Within r2SCAN with independent particles and r2SCANh's gap, at 532 nm, ZnTiMoO6 (No. 146) (gap: own, wavelength: 532, thickness: 500) is found to have a refractive index at 532 nm (for photon energies below the direct gap) of 2.39 and a birefringence at 532 nm (if below the direct band gap) of 0.324.